We ran r2SCAN+rVV10 on Cu6Sn5 (001) [C2/c] deposited on AlSb (110) [F-43m] and found that its smallest cross-interface atomic separation is 2.50 Å and its interface dipole (ID) is -0.12 eV.
When Zr (0001) [P6_3/mmc] deposited on CdCN2 (01-12) [R-3m] is calculated with r2SCAN+rVV10, the smallest cross-interface atomic separation is 2.23 Å and the interface dipole (ID) is 0.98 eV.
When Fm-3m Co2FeAl(100) on P42/mnm MgH2(100) is calculated with r2SCAN+rVV10, the smallest cross-interface atomic separation is 1.56 Å and the interface dipole (ID) is 0.00739 eV.
We ran r2SCAN+rVV10 on P4/mmm MnGa(110) on F-43m BeS(110) and found that its smallest cross-interface atomic separation is 2.38 Å and its interface dipole (ID) is -0.17 eV.
When Ni3Si (111) [Pm-3m] deposited on BaMg2Sb2 (0001) [P-3m1] is calculated with r2SCAN+rVV10, the smallest cross-interface atomic separation is 2.54 Å and the interface dipole (ID) is 2.27 eV.
When LaCuO3 (01-12) [R-3c] deposited on Na3AgO2 (001) [Ibam] is calculated with r2SCAN+rVV10, the smallest cross-interface atomic separation is 2.16 Å and the interface dipole (ID) is 4.35 eV.
We ran r2SCAN+rVV10 on LaCu2 (10-10) [P6/mmm] deposited on La2TiO5 (001) [Pnma] and found that its smallest cross-interface atomic separation is 2.32 Å and its interface dipole (ID) is 1.19 eV.
When Au (100) [Fm-3m] deposited on CuGaO2 (01-12) [R-3m] is calculated with r2SCAN+rVV10, the smallest cross-interface atomic separation is 2.72 Å and the interface dipole (ID) is 0.448 eV.
When YNi2 (100) [Fd-3m] deposited on Zr3GeO8 (001) [I-42m] is calculated with r2SCAN+rVV10, the smallest cross-interface atomic separation is 1.88 Å and the interface dipole (ID) is -0.77 eV.
When Cd (10-11) [P6_3/mmc] deposited on CdS (110) [F-43m] is calculated with r2SCAN+rVV10, the smallest cross-interface atomic separation is 2.64 Å and the interface dipole (ID) is -0.720 eV.
When NiB (010) [Cmcm] deposited on As2S3 (010) [P2_1/c] is calculated with r2SCAN+rVV10, the smallest cross-interface atomic separation is 2.28 Å and the interface dipole (ID) is 0.13 eV.
We ran r2SCAN+rVV10 on Cu (111) [Fm-3m] deposited on SnS2 (0001) [P-3m1] and found that its smallest cross-interface atomic separation is 2.18 Å and its interface dipole (ID) is -0.221 eV.